Formula; Space group; Theory; Cell volume V [Å³]; Number of formula units Z
MgO4Sr3; P4/mmm; SevenNet-0 (machine-learned potential); 128.1; 1